Calculated properties

formula & space group & system & method & remark & result \\
\hline
Co$_2$Mn$_{0.25}$Nb$_{0.75}$Ga & Fm$\bar{3}$m & random solid solution & r²SCAN & - & mixing energy 2.8 meV/atom; interaction parameter Ω 0.060 eV per shared site; net spin magnetic moment per atom 0.63 μB per atom; theoretical density 8.90 g cm⁻³; excess volume relative to Vegard's law 0.4 % \\
GaAl$_2$N$_3$ & Cm & interstitial N (N$_\text{i}$) & r²SCAN with HSE06 band edges & further charges may be stable & (3+/2+) thermodynamic transition level below the conduction band edge 4.28 eV; (2+/+) thermodynamic transition level below the conduction band edge 4.14 eV; acceptor ionization energy (0/-) 3.07 eV; (0/-) thermodynamic transition level below the conduction band edge 1.61 eV \\
C$_{12}$H$_{16}$F$_6$O$_6$ & P2$_1$2$_1$2 & - & r²SCAN+rVV10 & - & c-axis hole mass m$_h$,c 17 m0; effective hole mass parallel to b 32 m0; a-axis hole mass m$_h$,a 45 m0 \\
TlMoCl$_6$ & R$\bar{3}$m & - & r²SCAN+U+rVV10 & - & EFG V$_{zz}$ (Cl) 11.2 ×10²¹ V/m²; chlorine electric field gradient (EFG) asymmetry parameter 0.27; abs(C$_Q$) for Cl 22.1 MHz; highest Cl NQR frequency 11.2 MHz \\
Ca2Ag3GaAl4 & P-4m2 & - & r²SCAN & - & absorption cross section per unit volume of a small sphere in water from 400 to 700 nm 21 μm²/μm³; absorption cross section per unit volume of a small sphere in water from 700 to 1350 nm 5.5 μm²/μm³ \\
Mg$_2$AgAu & P4/mmm & - & r²SCAN & - & N(E$_F$) including spin-orbit coupling 0.28 per eV per atom \\
Rb$_2$PdP$_2$ & Cmcm & - & r²SCAN+rVV10 & - & d$_{NN}$(P–P) 2.17 Å; Pd–P nearest-neighbor distance 2.41 Å; Rb–Pd nearest-neighbor distance 3.39 Å; Rb–P nearest-neighbor distance 3.40 Å \\
Ba$_2$CuAmO$_6$ & I4/mmm & - & r²SCAN shifted to the HSE06 gap & - & long-wavelength limit of the optical refractive index n$_∞$ 2.60; electronic dielectric constant 6.76; index of refraction at 589 nm 2.74; Δn(λ → ∞) 0.365; double refraction for 589 nm light 0.891; lowest photon energy with direct absorption coefficient α$_{dir}$ ≥ 1 μm⁻¹ 1.97 eV \\